Computed values

crystal & space group & theory & remark & result \\
\hline
rhombohedral Al$_4$PtSi & R-3m & r2SCAN meta-GGA & - & cell volume (hexagonal axes, 18 atoms) 315.1 Å³ \\
hexagonal V$_3$S$_4$ & P6$_3$/m & r2SCAN meta-GGA & - & cell volume (Z = 2) 231.4 Å³ \\
monoclinic Hf$_2$NiSrO$_6$ & C2/m & r2SCAN+U & - & cell volume 2050 Å³; number of atoms in the cell 160 \\
tetragonal Mg$_2$CaEuBa$_2$ & I4/mmm & HSE06 hybrid DFT & not the ground state & cell volume 1059 Å³; number of formula units Z 4 \\
monoclinic Mg$_2$Sr$_2$P$_3$ & C2/m & r2SCAN meta-GGA & - & cell volume (Z = 4) 674.0 Å³; volume per atom 24.07 Å³ \\
Ca2Pd3Ge & R-3m & r2SCAN meta-GGA & - & cell volume (hexagonal axes, 18 atoms) 336.2 Å³ \\
orthorhombic ZnPdSr & Pnma & SOGGA & - & cell volume (12 atoms) 256.1 Å³; volume per atom 21.34 Å³ \\
triclinic GaZn$_3$AgS$_5$ & P1 & r2SCAN meta-GGA & - & cell volume (Z = 2) 407.2 Å³ \\
BaS & P63mc & r2SCAN meta-GGA & - & cell volume (8 atoms) 310.6 Å³ \\
orthorhombic PdY$_2$Ge$_6$ & Amm2 & r2SCAN meta-GGA & - & cell volume 360.2 Å³; number of formula units Z 2 \\
tetragonal PdRhMn$_2$ & P4/mmm & PET-OMat-S (machine-learned potential) & not the ground state & cell volume 58.68 Å³; number of formula units Z 1 \\
VHg5Ag2 & I4/mmm & DFT (PBEsol) & - & cell volume 305.8 Å³; number of atoms in the cell 16; volume per atom 19.11 Å³ \\
tetragonal CdZnFe$_2$Ti$_8$ & I4/mmm & HISS & - & cell volume 372.8 Å³; number of atoms in the cell 24 \\
alpha-CsCl & Pm-3m & CHGNet 0.3.0 (machine-learned potential) & - & cell volume (2 atoms) 75.41 Å³ \\
tetragonal Sn & I4/mmm & r2SCAN meta-GGA & - & cell volume 299.6 Å³; number of atoms in the cell 8 \\
monoclinic Zn$_4$Cd$_2$SSe$_5$ & Cm & PET-MAD-S 1.6 (machine-learned potential) & - & cell volume (Z = 2) 577.7 Å³ \\